DFT results

CdLi₂SiSe₂S₂ (Pmn2₁, orthorhombic)
functional: r2SCAN meta-GGA
volume of the conventional unit cell (16 atoms): 359.0 Å³
volume per atom: 22.44 Å³